DFT results

Calculations on tetragonal Nd2MgNi2 [P4/mbm] with DFT (r2SCAN) (remark: 4f moments left out) yield a net magnetic moment of 0.00 μB per formula unit. Calculations on hexagonal Co4InGa [P-6m2] with DFT (PBE) (remark: another spin order may be lower) yield a net magnetic moment of 3.71 μB per formula unit.